crystal, symmetry, case, functional, remark, substitution energy [eV]
In4N2PSb, #38, "Te at the Sb position, 1-in-4 replacement", PBEsol, -, -0.45
GaAl7As4Sb4, #160, "Sn at the Sb position (site 2 of 4), 1-in-12 replacement", PBEsol, -, 0.69
Ti2AlN, #194, "Sb at the Ti position, 1-in-16 replacement", optB86b-vdW, doubtful: it includes the strain energy of another functional's geometry, 4.54
HfCoNiGa, F-43m, "Ge substituting for Ga, 1 in 8", r2SCAN, -, 0.34